Simulation summary

pseudobrookite Fe2O5Ti, temperature: 300, grain: 50 by Boltzmann equation in PBEsol → mean relative phonon linewidth at room temperature (BTE, PBEsol) 4.55 %, fraction of lattice thermal conductivity due to wave-like tunneling at room temperature from the Boltzmann transport equation with PBEsol 11.97 %